Computed values

When Ag$_{3}$AsS$_{4}$ (Pmn2$_{1}$, no. 31) is calculated with HSE06+SOC, the Seebeck coefficient at zero doping and T = 900 K is -618 μV K⁻¹.

We ran r²SCAN+SOC on CdIn$_{4}$As$_{4}$S (R3m, no. 160) (remark: The undoped crystal's own electrons and holes change the coefficient by 10 μV/K or more up to 10¹⁸ per cm³ at 300 K, up to 10¹⁹ at 600 K and up to 10²⁰ at 900 K, and the second set's often at heavier doping and lower temperature too. Those values, of which some even have their sign reversed, hang on the gap, and on giving electrons and holes the same relaxation time. r2SCAN usually makes a gap too narrow. HSE06 gives these bands a gap of 0.39 eV) and found that its intrinsic Seebeck coefficient along the a axis at 300 K is -119 μV K⁻¹, its intrinsic Seebeck coefficient along the a axis at 600 K is -96 μV K⁻¹, its intrinsic Seebeck coefficient along the a axis at 900 K is -87 μV K⁻¹, its c-axis Seebeck coefficient α$_{c}$ (undoped, T = 600 K) is -179 μV K⁻¹ and its c-axis Seebeck coefficient α$_{c}$ (undoped, T = 900 K) is -169 μV K⁻¹.

When MgCu$_{4}$Sn (F$\bar{4}$3m, no. 216) is calculated with r²SCAN+SOC (remark: The undoped crystal's own electrons and holes change the coefficient by 10 μV/K or more up to 10²¹ per cm³ at 300 K, up to 10²¹ at 600 K and up to 10²¹ at 900 K, and the second set's often at heavier doping and lower temperature too. Those values hang on the overlap, and on giving electrons and holes the same relaxation time. r2SCAN can close a real gap. HSE06 gives these bands no gap), the Seebeck coefficient at zero doping and T = 300 K is 6 μV K⁻¹, the Seebeck coefficient at zero doping and T = 600 K is 11 μV K⁻¹ and the Seebeck coefficient at zero doping and T = 900 K is 17 μV K⁻¹.

When Ga$_{2}$GeSe (I$\bar{4}$2d, no. 122) is calculated with HSE06+SOC, the Seebeck coefficient at zero doping and T = 900 K is -470 μV K⁻¹.

We ran HSE06+SOC on Ga$_{4}$SnSb$_{2}$Se (I$\bar{4}$2m, no. 121) and found that its Seebeck coefficient at zero doping and T = 300 K is -693 μV K⁻¹, its Seebeck coefficient at zero doping and T = 600 K is -349 μV K⁻¹ and its Seebeck coefficient at zero doping and T = 900 K is -244 μV K⁻¹.

We ran HSE06+SOC on As2Te5 (C2/m) and found that its Seebeck coefficient S of the undoped material at 300 K along the principal axis of lowest conductivity is 35 μV K⁻¹, its Seebeck coefficient S of the undoped material at 600 K along the principal axis of lowest conductivity is 55 μV K⁻¹ and its Seebeck coefficient S of the undoped material at 900 K along the principal axis of lowest conductivity is 54 μV K⁻¹.

We ran HSE06+SOC on Sb4Te3Se3 (Cm) and found that its Seebeck coefficient at zero doping and T = 300 K is -7 μV K⁻¹, its Seebeck coefficient at zero doping and T = 600 K is 10 μV K⁻¹ and its Seebeck coefficient at zero doping and T = 900 K is 26 μV K⁻¹.

We ran r²SCAN+SOC on SrAu2P4 (Fddd) (remark: The undoped crystal's own electrons and holes change the coefficient by 10 μV/K or more up to 10¹⁸ per cm³ at 300 K, up to 10¹⁹ at 600 K and up to 10²⁰ at 900 K, and the second set's often at heavier doping and lower temperature too. Those values hang on the gap, and on giving electrons and holes the same relaxation time. r2SCAN usually makes a gap too narrow. HSE06 gives these bands a gap of 0.45 eV) and found that its Seebeck coefficient at zero doping and T = 300 K is 109 μV K⁻¹, its Seebeck coefficient at zero doping and T = 600 K is 73 μV K⁻¹ and its Seebeck coefficient at zero doping and T = 900 K is 63 μV K⁻¹.

When MgHg2S3 (Cmc21) is calculated with r²SCAN+SOC (remark: The undoped crystal's own electrons and holes change the coefficient by 10 μV/K or more up to 10¹⁸ per cm³ at 900 K, and the second set's often at heavier doping and lower temperature too. Those values hang on the gap, and on giving electrons and holes the same relaxation time. r2SCAN usually makes a gap too narrow. HSE06 gives these bands a gap of 1.74 eV), the intrinsic Seebeck coefficient along the a axis at 600 K is -742 μV K⁻¹, the intrinsic Seebeck coefficient along the a axis at 900 K is -498 μV K⁻¹, the S$_{b}$ (undoped, 600 K) is -732 μV K⁻¹, the S$_{b}$ (undoped, 900 K) is -481 μV K⁻¹, the c-axis Seebeck coefficient α$_{c}$ (undoped, T = 600 K) is -798 μV K⁻¹ and the c-axis Seebeck coefficient α$_{c}$ (undoped, T = 900 K) is -505 μV K⁻¹.

When MoSeS (P-3m1) is calculated with HSE06+SOC, the intrinsic Seebeck coefficient along the a axis at 900 K is -57 μV K⁻¹, the c-axis Seebeck coefficient α$_{c}$ (undoped, T = 600 K) is -848 μV K⁻¹ and the c-axis Seebeck coefficient α$_{c}$ (undoped, T = 900 K) is -674 μV K⁻¹.

We ran r²SCAN+SOC on Cs₂CeCl₆ (P3̄m1, trigonal) and found that its intrinsic Seebeck coefficient along the a axis at 900 K is 1110 μV K⁻¹ and its c-axis Seebeck coefficient α$_{c}$ (undoped, T = 900 K) is 1076 μV K⁻¹.

We ran r²SCAN+SOC on SrInAs (Pnma, no. 62) (remark: The undoped crystal's own electrons and holes change the coefficient by 10 μV/K or more up to 10²⁰ per cm³ at 300 K, up to 10²⁰ at 600 K and up to 10²⁰ at 900 K, and the second set's often at heavier doping and lower temperature too. Those values, of which some even have their sign reversed, hang on the overlap, and on giving electrons and holes the same relaxation time. r2SCAN can close a real gap. HSE06 gives these bands no gap) and found that its intrinsic Seebeck coefficient along the a axis at 300 K is -42 μV K⁻¹, its intrinsic Seebeck coefficient along the a axis at 600 K is -68 μV K⁻¹, its intrinsic Seebeck coefficient along the a axis at 900 K is -78 μV K⁻¹, its S$_{b}$ (undoped, 300 K) is 25 μV K⁻¹, its S$_{b}$ (undoped, 600 K) is 52 μV K⁻¹ and its S$_{b}$ (undoped, 900 K) is 66 μV K⁻¹.

When ZrRhBi (F$\bar{4}$3m, no. 216) is calculated with HSE06+SOC, the Seebeck coefficient at zero doping and T = 600 K is 326 μV K⁻¹ and the Seebeck coefficient at zero doping and T = 900 K is 153 μV K⁻¹.

We ran r²SCAN+SOC on Ga$_{2}$SnTe (I$\bar{4}$2d, no. 122) (remark: The undoped crystal's own electrons and holes change the coefficient by 10 μV/K or more up to 10¹⁹ per cm³ at 600 K and up to 10¹⁹ at 900 K, and the second set's often at heavier doping and lower temperature too. Those values, of which some even have their sign reversed, hang on the gap, and on giving electrons and holes the same relaxation time. r2SCAN usually makes a gap too narrow. HSE06 gives these bands a gap of 0.56 eV) and found that its intrinsic Seebeck coefficient along the a axis at 300 K is -289 μV K⁻¹, its intrinsic Seebeck coefficient along the a axis at 600 K is -169 μV K⁻¹, its intrinsic Seebeck coefficient along the a axis at 900 K is -174 μV K⁻¹, its c-axis Seebeck coefficient α$_{c}$ (undoped, T = 300 K) is -294 μV K⁻¹, its c-axis Seebeck coefficient α$_{c}$ (undoped, T = 600 K) is -172 μV K⁻¹ and its c-axis Seebeck coefficient α$_{c}$ (undoped, T = 900 K) is -177 μV K⁻¹.

We ran HSE06+SOC on ReTe$_{2}$ (P$\bar{1}$, no. 2) and found that its intrinsic thermopower along the most conductive direction at 600 K is 325 μV K⁻¹, its intrinsic thermopower along the most conductive direction at 900 K is 249 μV K⁻¹, its Seebeck coefficient S of the undoped material at 600 K along the axis of second-highest conductivity is 228 μV K⁻¹, its Seebeck coefficient S of the undoped material at 900 K along the axis of second-highest conductivity is 202 μV K⁻¹, its Seebeck coefficient S of the undoped material at 600 K along the principal axis of lowest conductivity is 184 μV K⁻¹ and its Seebeck coefficient S of the undoped material at 900 K along the principal axis of lowest conductivity is 154 μV K⁻¹.

We ran r²SCAN+SOC on LaCoAl$_{4}$ (Pmma, no. 51) (remark: The undoped crystal's own electrons and holes change the coefficient by 10 μV/K or more up to 10²⁰ per cm³ at 300 K, up to 10²¹ at 600 K and up to 10²¹ at 900 K, and the second set's often at heavier doping and lower temperature too. Those values, of which some even have their sign reversed, hang on the overlap, and on giving electrons and holes the same relaxation time. HSE06 gives these bands no gap) and found that its Seebeck coefficient at zero doping and T = 300 K is -5 μV K⁻¹, its Seebeck coefficient at zero doping and T = 600 K is -9 μV K⁻¹ and its Seebeck coefficient at zero doping and T = 900 K is -8 μV K⁻¹.

When AuAsTe (Pca2$_{1}$, no. 29) is calculated with r²SCAN+SOC (remark: The undoped crystal's own electrons and holes change the coefficient by 10 μV/K or more up to 10¹⁸ per cm³ at 600 K and up to 10¹⁹ at 900 K, and the second set's often at heavier doping and lower temperature too. Those values, of which some even have their sign reversed, hang on the gap, and on giving electrons and holes the same relaxation time. r2SCAN usually makes a gap too narrow. HSE06 gives these bands a gap of 0.72 eV), the intrinsic Seebeck coefficient along the a axis at 300 K is 31 μV K⁻¹, the intrinsic Seebeck coefficient along the a axis at 600 K is 65 μV K⁻¹, the intrinsic Seebeck coefficient along the a axis at 900 K is 71 μV K⁻¹, the S$_{b}$ (undoped, 300 K) is -84 μV K⁻¹, the S$_{b}$ (undoped, 600 K) is -126 μV K⁻¹ and the S$_{b}$ (undoped, 900 K) is -132 μV K⁻¹.

We ran HSE06+SOC on ScNbCo$_{2}$Bi$_{2}$ (Pmn2$_{1}$, no. 31) and found that its intrinsic Seebeck coefficient along the a axis at 600 K is 402 μV K⁻¹, its intrinsic Seebeck coefficient along the a axis at 900 K is 215 μV K⁻¹, its S$_{b}$ (undoped, 600 K) is -629 μV K⁻¹, its S$_{b}$ (undoped, 900 K) is -394 μV K⁻¹, its c-axis Seebeck coefficient α$_{c}$ (undoped, T = 600 K) is -117 μV K⁻¹ and its c-axis Seebeck coefficient α$_{c}$ (undoped, T = 900 K) is -145 μV K⁻¹.

We ran HSE06+SOC on Cu2MgSnTe4 (I-42m) and found that its intrinsic Seebeck coefficient along the a axis at 600 K is -204 μV K⁻¹, its intrinsic Seebeck coefficient along the a axis at 900 K is -112 μV K⁻¹, its c-axis Seebeck coefficient α$_{c}$ (undoped, T = 600 K) is -59 μV K⁻¹ and its c-axis Seebeck coefficient α$_{c}$ (undoped, T = 900 K) is 55 μV K⁻¹.

We ran r²SCAN+SOC on SiS (Cmc21) (remark: The undoped crystal's own electrons and holes change the coefficient by 10 μV/K or more up to 10¹⁹ per cm³ at 600 K and up to 10¹⁹ at 900 K, and the second set's often at heavier doping and lower temperature too. Those values, of which some even have their sign reversed, hang on the gap, and on giving electrons and holes the same relaxation time. r2SCAN usually makes a gap too narrow. HSE06 gives these bands a gap of 0.83 eV) and found that its intrinsic Seebeck coefficient along the a axis at 300 K is -546 μV K⁻¹, its intrinsic Seebeck coefficient along the a axis at 600 K is -306 μV K⁻¹, its intrinsic Seebeck coefficient along the a axis at 900 K is -218 μV K⁻¹, its S$_{b}$ (undoped, 300 K) is 433 μV K⁻¹, its S$_{b}$ (undoped, 600 K) is 314 μV K⁻¹ and its S$_{b}$ (undoped, 900 K) is 270 μV K⁻¹.

When RbAuI$_{3}$ (C2/m, no. 12) is calculated with HSE06+SOC, the Seebeck coefficient at zero doping and T = 600 K is -229 μV K⁻¹ and the Seebeck coefficient at zero doping and T = 900 K is -188 μV K⁻¹.

We ran HSE06+SOC on BiSc$_{3}$S$_{6}$ (P2$_{1}$/m, no. 11) and found that its Seebeck coefficient at zero doping and T = 900 K is 504 μV K⁻¹.

We ran r²SCAN+SOC on Cd$_{3}$O$_{2}$S (Cc, no. 9) (remark: The undoped crystal's own electrons and holes change the coefficient by 10 μV/K or more up to 10¹⁹ per cm³ at 600 K and up to 10²⁰ at 900 K, and the second set's often at heavier doping and lower temperature too. Those values, of which some even have their sign reversed, hang on the gap, and on giving electrons and holes the same relaxation time. r2SCAN usually makes a gap too narrow. HSE06 gives these bands a gap of 1.14 eV) and found that its intrinsic thermopower along the most conductive direction at 300 K is -435 μV K⁻¹, its intrinsic thermopower along the most conductive direction at 600 K is -248 μV K⁻¹, its intrinsic thermopower along the most conductive direction at 900 K is -174 μV K⁻¹, its Seebeck coefficient S of the undoped material at 300 K along the axis of second-highest conductivity is -649 μV K⁻¹, its Seebeck coefficient S of the undoped material at 600 K along the axis of second-highest conductivity is -312 μV K⁻¹ and its Seebeck coefficient S of the undoped material at 900 K along the axis of second-highest conductivity is -209 μV K⁻¹.

We ran HSE06+SOC on SbTeI (C2/m, no. 12) and found that its Seebeck coefficient at zero doping and T = 600 K is -516 μV K⁻¹ and its Seebeck coefficient at zero doping and T = 900 K is -344 μV K⁻¹.